Calculations on PaRu2Os2B4 in P42 with r2SCAN yield a magnetic moment of 0.00 μB per formula unit. Calculations on ScZr2N2 in Immm, No. 71 with r2SCAN yield a total spin moment of 0.00 μB/formula unit. Calculations on Bi3GeS6 in Cmc21 with r2SCAN+rVV10 yield a net magnetic moment of 0.00 μB per formula unit. Calculations on Li4O in Pmmn, No. 59 with r2SCAN yield a net moment per formula unit of 0.00 μB. Calculations on Zr3TaC4 in Pm-3m with r2SCAN yield a magnetic moment of 0.00 μB/formula unit. Calculations on gamma′-Fe4C in Pm-3m with WC yield a net magnetic moment of 8.10 μB/formula unit. With r2SCAN, we obtain for LiMnSb in F-43m, No. 216 a magnetic moment per formula unit of 0.00 μB. Calculations on Ti2Mo3Al5 in I-4, No. 82 with r2SCAN yield a total magnetic moment per formula unit of 0.00 μB. With r2SCAN, we obtain for Sc2Ti2B5C in P-3m1 a total spin moment per formula unit of 0.00 μB. Calculations on ZnMnSi in P4/nmm with PBEsol+SOC (remark: not the ground state) yield a net magnetic moment of 1.74 μB per formula unit. With r2SCAN, we obtain for EuIr2P2 in P3_221, No. 154 a total magnetic moment of 0.00 μB/formula unit. With r2SCAN, we obtain for Mn3Ir in P6_3/mmc, No. 194 a total spin moment of 4.01 μB per formula unit. Calculations on Lu5Cr6In11 in Amm2, No. 38 with PBE yield a total spin moment per formula unit of 0.00 μB. Calculations on Cu3ZnO4 in P-43n, No. 218 with r2SCAN+rVV10 yield a net magnetic moment per f.u. of 0.00 μB. With vdW-DF-cx, we obtain for Be4TeSe3 in I-42m, No. 121 a total magnetic moment of 0.00 μB per formula unit. With PBEsol, we obtain for WVO4 in Cmmm, No. 65 a magnetic moment per formula unit of 2.05 μB. With PBE, we obtain for Sc2Pt4InAl in P4/mmm, No. 123 a total spin moment of 0.00 μB per formula unit. Calculations on TiBiS2 in P-6m2 with TM (remark: another spin order may be lower) yield a net magnetic moment of 0.66 μB per formula unit. With r2SCAN+rVV10, we obtain for BaIr2As2 in I4/mmm, No. 139 a net magnetic moment of 0.00 μB per formula unit. Calculations on Zr2Co21B6 in Fm-3m, No. 225 with r2SCAN yield a net magnetic moment of 27.46 μB/formula unit. Calculations on La2Mn5B4 in Fmmm with BEEF-vdW (remark: another spin order may be lower) yield a net magnetic moment of 9.08 μB/formula unit. With PBE, we obtain for NiCo2Al2 in P3m1, No. 156 (remark: another spin order may be lower) a net magnetic moment of 2.29 μB per formula unit. With PBE, we obtain for PtAuZn2 in Cmmm, No. 65 a magnetic moment of 0.00 μB per formula unit. Calculations on β-LiPb in Pm-3m, No. 221 with r2SCAN+rVV10 yield a net magnetic moment of 0.00 μB/formula unit. Calculations on Sm6O8(O2) in C2/m, No. 12 with r2SCAN (remark: 4f moments left out) yield a net moment per formula unit of 0.00 μB. With r2SCAN, we obtain for Hf3Co5B2 in P4/mbm a net moment per formula unit of 0.00 μB. Calculations on CuHgSeBr in Pmma, No. 51 with r2SCAN+D4 yield a net magnetic moment per f.u. of 0.00 μB. With r2SCAN, we obtain for Sr2Pb2Cu2RuO8Cl in P4/mmm a net moment of 0.00 μB/formula unit. With PBEsol, we obtain for MoW3Co2Ni8Cu2 in I4/mmm, No. 139 a magnetic moment of 0.25 μB per formula unit. Calculations on Hf2MoSi2 in P4/mbm, No. 127 with r2SCAN yield a total spin moment of 0.00 μB per formula unit. With r2SCAN, we obtain for orthorhombic lanthanum cuprate a total spin moment of 0.00 μB/formula unit. With r2SCAN+U, we obtain for Gd3CrO6 in R-3, No. 148 a magnetic moment per formula unit of 0.00 μB.